PET-MAD-S 1.6 (machine-learned potential) run on Mg₂SeTe (space group R-3m, no. 166) finished: volume of the conventional unit cell (hexagonal axes) = 279.8 Å³, number of formula units Z = 3, volume per atom = 23.32 Å³
SCAN run on Mg₂FeH₆ (space group Fm-3m, no. 225) finished: volume of the conventional unit cell (Z = 4) = 253.0 Å³, volume per atom = 7.028 Å³
r²SCAN run on SrZn (space group Pnma) finished: volume of the conventional unit cell = 251.4 Å³, number of atoms in the cell = 8
HSE12 run on FrRuCl₂F₄ (space group P-1, no. 2) (remark: not the ground state) finished: volume of the conventional unit cell (Z = 1) = 195.5 Å³, volume per atom = 24.44 Å³
optB86b-vdW run on LiAuI₄ (space group P2₁/c, no. 14) finished: volume of the conventional unit cell (12 atoms) = 394.3 Å³
r²SCAN+rVV10 run on ZrGeTe (space group P4/nmm) finished: volume of the conventional unit cell (6 atoms) = 137.0 Å³
PBE run on V₄Mn₃Fe₅ (space group P6₃/mmc, no. 194) finished: volume of the conventional unit cell (Z = 2) = 279.8 Å³
PBE run on CaAgOF (space group P4/nmm, no. 129) finished: volume of the conventional unit cell (Z = 2) = 116.0 Å³
r²SCAN run on Mn₂CoZn₂ (space group I4/mmm, no. 139) finished: volume of the conventional unit cell (Z = 2) = 133.5 Å³, volume per atom = 13.35 Å³
PBEsol run on zinc-blende CuI finished: volume of the conventional unit cell = 208.9 Å³, number of formula units Z = 4
r²SCAN run on CaFeIn (space group P2/m, no. 10) finished: volume of the conventional unit cell (Z = 16) = 1101 Å³, volume per atom = 22.94 Å³
PBEsol run on MgSn2 (space group P-62m) finished: volume of the conventional unit cell (Z = 2) = 147.5 Å³
r²SCAN+rVV10 run on Pb2PdCl6 (space group P21/c) finished: volume of the conventional unit cell = 452.2 Å³, number of formula units Z = 2
r²SCAN run on Cd₂Ge₃O₈ (space group C2/m, no. 12) finished: volume of the conventional unit cell (26 atoms) = 295.4 Å³
r²SCAN+rVV10 run on Na₂PbF₆ (space group Immm, no. 71) finished: volume of the conventional unit cell = 227.2 Å³, number of formula units Z = 2, volume per atom = 12.62 Å³
PBEsol run on Ti₂MoCo (space group P4/mmm, no. 123) finished: volume of the conventional unit cell (Z = 1) = 56.06 Å³
MACE-MPA-0 (machine-learned potential) run on KNaSb2O6 (space group R3) finished: volume of the conventional unit cell (hexagonal axes) = 451.3 Å³, number of formula units Z = 3
r²SCAN+SOC run on Lu₂ZnGe₂ (space group Immm, no. 71) finished: volume of the conventional unit cell = 197.6 Å³, number of atoms in the cell = 10
PET-OMAD-S (machine-learned potential) run on Ca₂SnSe₂S (space group Imm2, no. 44) finished: volume of the conventional unit cell = 298.9 Å³, number of formula units Z = 2, volume per atom = 24.91 Å³
PBEsol run on Pt₇Ge₄ (space group Imm2, no. 44) finished: volume of the conventional unit cell = 352.3 Å³, number of atoms in the cell = 22
r²SCAN run on BaSrSb2H2 (space group P1) finished: volume of the conventional unit cell = 165.9 Å³, number of atoms in the cell = 6
PBEsol run on AlIn₂Se₂S₂ (space group C2/m, no. 12) finished: volume of the conventional unit cell = 301.5 Å³, number of atoms in the cell = 14
r²SCAN run on SnO₂ (space group C2/m, no. 12) finished: volume of the conventional unit cell = 252.1 Å³, number of formula units Z = 6, volume per atom = 14.01 Å³
r²SCAN run on Ca₃(AsO₄)₂ (space group P2₁/c, no. 14) finished: volume of the conventional unit cell (Z = 4) = 732.2 Å³
PW91 run on B2 TiRu finished: volume of the conventional unit cell (Z = 1) = 29.26 Å³
PBEsol run on LaGaSiO (space group P4/nmm, no. 129) finished: volume of the conventional unit cell (Z = 2) = 149.0 Å³
PBE run on Zr₂NP (space group R-3m, no. 166) finished: volume of the conventional unit cell (hexagonal axes) = 181.8 Å³, number of formula units Z = 3
PBE run on In₂NAs (space group R3m, no. 160) finished: volume of the conventional unit cell (hexagonal axes) = 267.1 Å³, number of atoms in the cell = 12, volume per atom = 22.26 Å³
r²SCAN+rVV10 run on Cs₂CeBr₄Cl₂ (space group C2/m, no. 12) finished: volume of the conventional unit cell = 630.2 Å³, number of atoms in the cell = 18
HSE06 run on La3CuGeSe7 (space group P63) finished: volume of the conventional unit cell (Z = 2) = 619.2 Å³
PBEsol run on Sc₂Pt₃Zn (space group P-3m1, no. 164) finished: volume of the conventional unit cell (Z = 1) = 97.11 Å³
HSE06 run on V₅S₄ (space group I4/m, no. 87) finished: volume of the conventional unit cell (Z = 2) = 245.6 Å³